Computed values

According to r²SCAN, HfTi6Sn in Amm2 has a paramagnetic Curie–Weiss temperature of 412 K. According to r²SCAN, lanthanum palladium indium oxide (La2PdInO6) in No. 14 has a paramagnetic Curie–Weiss temperature of -26 K. At the r2SCAN+U+rVV10 level, CoSb2F8 in No. 12 shows a paramagnetic Curie–Weiss temperature of -0.80 K. At the r²SCAN level, yttrium scandium iridium oxide (YScIrO6) in No. 163 shows a paramagnetic Curie–Weiss temperature of -259 K. At the r²SCAN level, calcium iron tin oxide (Ca3Fe6Sn2O16) in No. 6 shows a paramagnetic Curie–Weiss temperature of -480 K.